First-principles data

r²SCAN run on Al7Ga4Sr3 (C2/m, monoclinic) finished: E above hull = 86 meV per atom, cohesive energy of the solid = 3.30 eV per atom, DOS at the Fermi level = 0.28 per eV per atom, unrenormalised electronic heat capacity coefficient = 9.4 mJ/(mol K²), D_calc = 4.11 g/cm^3
r2SCAN+rVV10 run on SnCa5Se6 (C2/m, monoclinic) finished: heat capacity at 50 K and constant volume = 103 J/(mol K), heat capacity at 100 K and constant volume = 211 J/(mol K), heat capacity at 200 K and constant volume = 272 J/(mol K), heat capacity at 298 K and constant volume = 287 J/(mol K), heat capacity at 600 K and constant volume = 296 J/(mol K), heat capacity at 1000 K and constant volume = 298 J/(mol K)
r²SCAN run on MoWSc2C3 (Cm, monoclinic) finished: E above hull = 0.0 meV per atom, cohesive energy of the solid = 6.88 eV per atom, DOS at the Fermi level = 0.29 per eV per atom, unrenormalised electronic heat capacity coefficient = 4.69 mJ/(mol K²), D_calc = 7.42 g/cm^3, formation energy with SOC = -0.513 eV per atom
r²SCAN run on Ga3IrBa (P-1, triclinic) finished: E above hull = 45 meV per atom, cohesive energy of the solid = 4.08 eV per atom, DOS at the Fermi level = 0.21 per eV per atom, unrenormalised electronic heat capacity coefficient = 2.40 mJ/(mol K²), D_calc = 7.41 g/cm^3, formation energy with SOC = -0.543 eV per atom
r²SCAN run on In6PdGe2 (P-62m, hexagonal) finished: E above hull = 104 meV per atom, cohesive energy of the solid = 2.98 eV per atom, DOS at the Fermi level = 0.42 per eV per atom, unrenormalised electronic heat capacity coefficient = 8.91 mJ/(mol K²), D_calc = 7.66 g/cm^3
r2SCAN+rVV10 run on Bi4GaIn15 (P4/mmm, tetragonal) finished: E above hull = 57 meV per atom, cohesive energy of the solid = 2.60 eV per atom, DOS at the Fermi level = 0.45 per eV per atom, unrenormalised electronic heat capacity coefficient = 21.4 mJ/(mol K²), D_calc = 8.11 g/cm^3, formation energy with SOC = 0.039 eV per atom
r²SCAN run on CuPd3La2As4 (P-4m2, tetragonal) finished: E above hull = 20 meV per atom, cohesive energy of the solid = 4.49 eV per atom, DOS at the Fermi level = 0.31 per eV per atom, unrenormalised electronic heat capacity coefficient = 7.2 mJ/(mol K²), D_calc = 8.19 g/cm^3
r²SCAN run on Pd9Sc5Si7 (P-6, hexagonal) finished: E above hull = 0.0 meV per atom, cohesive energy of the solid = 5.22 eV per atom, DOS at the Fermi level = 0.29 per eV per atom, unrenormalised electronic heat capacity coefficient = 14.3 mJ/(mol K²), D_calc = 6.86 g/cm^3
PBEsol+DMFT run on Zn3Ir2Ti3 (P-62m, hexagonal) finished: Sommerfeld coefficient = 11.872 mJ/(mol K²)
r²SCAN run on Sn6In5Sr4 (Cmc21, orthorhombic) finished: E above hull = 24 meV per atom, cohesive energy of the solid = 3.07 eV per atom, DOS at the Fermi level = 0.26 per eV per atom, unrenormalised electronic heat capacity coefficient = 9.2 mJ/(mol K²), D_calc = 5.75 g/cm^3, formation energy with SOC = -0.488 eV per atom
r2SCAN+rVV10 run on Ir2AuTe4 (Fd-3m, cubic) finished: E above hull = 29 meV per atom, cohesive energy of the solid = 4.41 eV per atom, DOS at the Fermi level = 0.48 per eV per atom, unrenormalised electronic heat capacity coefficient = 7.98 mJ/(mol K²), D_calc = 10.34 g/cm^3, formation energy with SOC = -0.261 eV per atom
r²SCAN run on Sn5Zn3Ba2 (Ibam, orthorhombic) finished: E above hull = 28 meV per atom, cohesive energy of the solid = 2.91 eV per atom, DOS at the Fermi level = 0.27 per eV per atom, unrenormalised electronic heat capacity coefficient = 6.5 mJ/(mol K²), D_calc = 6.50 g/cm^3, formation energy with SOC = -0.428 eV per atom
PBEsol+DMFT run on Au2MoZr3 (P4/mmm, tetragonal) finished: Sommerfeld coefficient = 13.038 mJ/(mol K²)
r²SCAN run on Ta14VW (Cmmm) finished: E above hull = 30 meV per atom, cohesive energy of the solid = 7.76 eV per atom, DOS at the Fermi level = 1.05 per eV per atom, unrenormalised electronic heat capacity coefficient = 39.7 mJ/(mol K²), D_calc = 16.25 g/cm^3, formation energy with SOC = -0.009 eV per atom
PBEsol+DMFT run on Ni5GeAs (P4/mmm, tetragonal) finished: Sommerfeld coefficient = 13.811 mJ/(mol K²)
r²SCAN run on SnHf3 (Pm-3m, cubic) finished: E above hull = 23 meV per atom, cohesive energy of the solid = 5.85 eV per atom, DOS at the Fermi level = 0.63 per eV per atom, unrenormalised electronic heat capacity coefficient = 5.96 mJ/(mol K²), D_calc = 12.61 g/cm^3, formation energy with SOC = -0.266 eV per atom
r²SCAN run on GaCaN (P4/nmm, tetragonal) finished: S(298.15 K) = 76.71 J/(mol K)
r²SCAN run on SrAlRuO6 (P312) finished: phonon entropy at 50 K = 15.3 J/(mol K), phonon entropy at 100 K = 48.6 J/(mol K), phonon entropy at 200 K = 115.2 J/(mol K), phonon entropy at 298 K = 174.6 J/(mol K), phonon entropy at 600 K = 306.9 J/(mol K), phonon entropy at 1000 K = 414.9 J/(mol K)
PBEsol+DMFT run on HfZrTiAlN (Amm2), 1 + 1 superlattice finished: Sommerfeld coefficient = 6.935 mJ/(mol K²)
r²SCAN run on In4RhNiBa2 (Amm2, orthorhombic) finished: E above hull = 48 meV per atom, cohesive energy of the solid = 3.46 eV per atom, DOS at the Fermi level = 0.50 per eV per atom, unrenormalised electronic heat capacity coefficient = 9.44 mJ/(mol K²), D_calc = 7.14 g/cm^3
PBEsol+DMFT run on ZnAuRhNb (I-4m2, tetragonal) finished: Sommerfeld coefficient = 13.028 mJ/(mol K²)
PBEsol+DMFT run on L12 Pt3Ni (Pm-3m), +6.75% shear strain between [110] and [001] finished: Sommerfeld coefficient = 26.072 mJ/(mol K²)
PBEsol+DMFT run on AgCo4W3 (P3m1, trigonal), in the Ti3Co4Ag lattice finished: Sommerfeld coefficient = 67.264 mJ/(mol K²)
r²SCAN run on GaZnBa (P-1, triclinic) finished: E above hull = 28 meV per atom, cohesive energy of the solid = 2.50 eV per atom, DOS at the Fermi level = 0.38 per eV per atom, unrenormalised electronic heat capacity coefficient = 2.67 mJ/(mol K²), D_calc = 5.23 g/cm^3
r2SCAN+rVV10 run on amorphous Si86B7Zn7 oxide (remark: a learned potential made the glass; the cells have voids) finished: vibrational entropy at 300 K = 1.76 k_B per atom, E_ZPE = 104 meV per atom
GGA-PBEsol run on chalcopyrite silver aluminum selenide (AgAlSe2) finished: average linear thermal expansion coefficient at 300 K = 3.719 10⁻⁶/K, average Grüneisen parameter at 300 K = 0.433, isobaric heat capacity Cp at T = 300 K = 92.68 J/(mol K), S(298.15 K) = 151.40 J/(mol K)
r2SCAN+rVV10 run on PuFeCsS3 (P21/m, monoclinic) finished: E above hull = 34 meV per atom, cohesive energy of the solid = 4.59 eV per atom, DOS at the Fermi level = 0.12 per eV per atom, unrenormalised electronic heat capacity coefficient = 1.74 mJ/(mol K²), D_calc = 5.15 g/cm^3, formation energy with SOC = -1.483 eV per atom
r²SCAN run on Gd2GeO5 (C2/c, monoclinic) finished: phonon entropy at 50 K = 16.0 J/(mol K), phonon entropy at 100 K = 52.0 J/(mol K), phonon entropy at 200 K = 122.4 J/(mol K), phonon entropy at 298 K = 179.2 J/(mol K), phonon entropy at 600 K = 300.0 J/(mol K), phonon entropy at 1000 K = 396.8 J/(mol K)
r²SCAN run on Sn4AuMg3Ba2 (P-4m2, tetragonal) finished: E above hull = 84 meV per atom, cohesive energy of the solid = 3.10 eV per atom, DOS at the Fermi level = 0.32 per eV per atom, unrenormalised electronic heat capacity coefficient = 7.4 mJ/(mol K²), D_calc = 5.99 g/cm^3, formation energy with SOC = -0.539 eV per atom
r²SCAN run on Au5Sn(s) finished: relative volume change upon formation from the pure elements = -4.27 %, ΔHf = -16.14 kJ/mol, energy above the convex hull of competing phases = 21.0 kJ/mol, Young modulus = 48.6 GPa, K = 130 GPa, rigidity modulus = 17 GPa
r²SCAN run on Co4ZnSi3 (R3) finished: E above hull = 31 meV per atom, cohesive energy of the solid = 4.64 eV per atom, DOS at the Fermi level = 0.21 per eV per atom, unrenormalised electronic heat capacity coefficient = 3.92 mJ/(mol K²), D_calc = 7.29 g/cm^3
r2SCAN+rVV10 run on strontium bromide (SrBr2) (Pnma, orthorhombic) finished: phonon entropy at 50 K = 24.3 J/(mol K), phonon entropy at 100 K = 60.6 J/(mol K), phonon entropy at 200 K = 107.4 J/(mol K), phonon entropy at 298 K = 136.2 J/(mol K), phonon entropy at 600 K = 188.1 J/(mol K), phonon entropy at 1000 K = 226.2 J/(mol K) [expt.: SrBr2 (P4/n): standard entropy 135.1 J/(mol K) (298 K)]